First-principles data

## As1 Ga1 In1 Sb1 (Cm)
r²SCAN results
cell volume V: 459.9 Å³
number of formula units Z: 4

## Cs2PdIClBr2 (Pm)
HSE results
unit cell volume (Z = 1): 309.7 Å³

## Ge2Sn2S3Se (R-3m)
PET-OMAD-S (machine-learned potential) results
volume of the conventional unit cell (hexagonal axes): 522.9 Å³
number of atoms in the cell: 24

## Mo1 Ti1 V2 (Fm-3m)
optB88-vdW results
unit-cell volume (Z = 4): 233.5 Å³

## chalcopyrite AgAlSe2 (I-42d)
LDA results
unit cell volume: 375.7 Å³
number of atoms in the cell: 16

## Ba2CdSe3 (Pnma)
r2SCAN+rVV10 results
conventional cell volume (24 atoms): 749.3 Å³

## Gd1 Na1 Se2 (R-3m)
r2SCAN50 results
cell volume V (hexagonal axes): 312.2 Å³
number of atoms in the cell: 12

## Al8 Ni1 Pt3 (Pm-3m)
MS-B86bl results
unit cell volume (12 atoms): 201.0 Å³
volume per atom: 16.75 Å³

## Ag1 Mg1 Se4 Zn2 (Ama2)
GGA-PBEsol results
unit cell volume: 766.5 Å³
number of formula units Z: 4

## Pb3 S1 Se2 (P-3m1)
GGA-PBEsol results
unit cell volume: 164.8 Å³
number of formula units Z: 1
volume per atom: 27.46 Å³

## Al5 P4 Sb1 (Imm2)
r²SCAN results
unit cell volume (20 atoms): 440.6 Å³
volume per atom: 22.03 Å³

## As1 Sc1 (P6_3/mmc)
HSE results
unit cell volume: 84.27 Å³
number of formula units Z: 2

## Al3 Pt1 Ta1 Ti1 (P6_3mc)
PET-MAD-S 1.6 (machine-learned potential) results
volume of the unit cell: 184.9 Å³
number of atoms in the cell: 12

## Ce3Fe2Al13 (P-4m2)
r²SCAN results
unit cell volume (Z = 1): 335.5 Å³

## Cu9 In1 Sb1 Sn1 (P4mm)
MACE-MPA-0 (machine-learned potential) results
volume of the unit cell: 174.5 Å³
number of formula units Z: 1

## N1 Nb1 Si1 W1 (Pmm2)
optB88-vdW results
volume of the unit cell: 53.74 Å³
number of atoms in the cell: 4